Simulation summary

The S_{i} defect in La2ZnO4 (Pnma) was studied in r2SCAN, where its interstitial sulfur binding energy equals -0.78 eV, its change in cell volume induced by one extra sulfur atom equals 11.6 Å³ and its total magnetic moment of the cell with one extra S atom relative to the pristine cell equals 0.00 μ_B.